Calculations on ScAlCO (space group R-3m, No. 166) (temperature: 300, grain: 20) with GGA-PBEsol yield a phonon thermal conductivity κph in the best heat-conducting direction at 300 K (Boltzmann transport, PBEsol functional) of 14.98 W/m·K, a PBEsol-BTE mean phonon thermal conductivity at 300 K neglecting phonon-isotope scattering of 14.91 W/m·K, a τ_4ph⁻¹/τ_tot⁻¹ of heat-carrying modes (300 K, BTE, PBEsol) of 6.1 %, a thermal-conductivity-weighted median phonon mean free path Λ50 at 300 K (Boltzmann transport, PBEsol) of 97.2 nm, a PBEsol lattice thermal conductivity κa at T = 300 K from the Peierls–Boltzmann equation of 14.98 W/m·K and a PBEsol phonon thermal conductivity in the b direction at 300 K from Boltzmann transport theory of 14.98 W/m·K.